Computed values

Experiment gives HfO2 (phase not stated) a thermal conductivity of 1.73 W/(m K) (ceramic, density 9.0 g/cm3). hafnium oxide (Pca21) was studied in DFT-r2SCAN, where its wavenumber of the lowest-lying optical phonon at the Brillouin zone centre (negative if imaginary) equals 124.5 cm^-1, its lattice thermal conductivity at 300 K, averaged over x, y and z equals 11.46 W/m·K and its orientation-averaged phonon thermal conductivity at 300 K for isotopically pure material equals 11.49 W/m·K.
Within DFT-r2SCAN, Au2Mg4Sr (P42/mnm) is found to have a mean Bader basin volume V_Bader of Sr of 20.5 Å³, a mean Bader basin volume V_Bader of Mg of 9.8 Å³ and a mean Bader basin volume V_Bader of Au of 50.2 Å³.
A (001) slab of Ga2Au8Sc (C2/m) (d_slab = 19.4 Å) was studied in DFT-r2SCAN, where its vacuum work function equals 4.38 eV.
CrNaF6 (Pnma) was studied in r2SCAN+U, where its electric field gradient Vzz at Na equals -0.49 ×10²¹ V/m², its EFG asymmetry parameter η at the Na site equals 0.74, its size of the Na NMR quadrupolar coupling CQ equals 1.23 MHz, its Na NQR frequency ν_NQR (highest line) equals 0.669 MHz, its electric field gradient Vzz at Cr equals 9.67 ×10²¹ V/m² and its EFG asymmetry parameter η at the Cr site equals 0.22.
Within r2SCAN+rVV10 shifted to the HSE06 gap, C14H17NO2 (P21) is found to have an index of refraction along b at a wavelength of 589 nm of 1.67, a refractive index at 589 nm for light polarized at 36° to a of 1.71 and a n at 589 nm along the indicatrix axis 20° from the crystallographic c axis of 1.73.
Within r2SCAN+rVV10 shifted to the HSE06 gap, RuCuTlCl6 (P21) is found to have a long-wavelength index of refraction of 2.45, an electronic part of the relative permittivity (εel) of 5.98, a real refractive index (589 nm) of 0.94, a long-wavelength Δn of 0.442, a birefringence Δn at 589 nm of 1.236 and a direct absorption onset at α = 1 μm⁻¹ of 1.48 eV.
Within DFT-r2SCAN, Cu8Sc3Y (P3m1) is found to have a bulk modulus K of 110 GPa.
AuSrSi (P-6m2) was studied in DFT (LDA), where its wavenumber of the lowest-lying optical phonon at the Brillouin zone centre (negative if imaginary) equals 101.6 cm^-1.